## NaCr3Se3S2 in P21/m, monoclinic
DFT (PBE) results
maximum local magnetic moment: 2.59 Bohr magnetons
magnetization: 0.00 T
energy gain of the FM state over the most stable alternative spin configuration: -44 meV per magnetic atom

## SrIr3B2 in P6/mmm, hexagonal
r2SCAN meta-GGA results
heat of formation: -0.58 eV per atom

## L12 ScAl3
DFT (PBEsol) results
electronic DOS in a window of about ±0.2 eV centered on the Fermi energy: 0.329 states/eV per atom
average electron speed at the Fermi level: 7.151 10⁵ m/s
direction-averaged Drude plasma frequency: 5.760 eV
orientation-averaged ρλ product: 13.11 10⁻¹⁶ Ω m²

## BiO(IO3) in P21/c
r2SCAN+rVV10 results
static dielectric constant κ: 28.1